r2SCAN+rVV10 run on Pt(111) on YF3(010) (β-YF3 structure) (remark: this method failed a lab check: a work of adhesion's change between two substrates) finished: work of separation = 0.450 J/m², work of adhesion (at most twice the metal's surface energy) = 0.450 J/m², contact angle = 142 degrees
HSE06 run on PrBO₃ in Pnma, No. 62, p-type carriers finished: Seebeck coefficient at 300 K (doping 1e+18 per cm³) = 631 μV/K, Seebeck coefficient at 300 K (doping 1e+19 per cm³) = 433 μV/K, Seebeck coefficient at 300 K (doping 1e+20 per cm³) = 237 μV/K, Seebeck coefficient at 300 K (doping 1e+21 per cm³) = 77 μV/K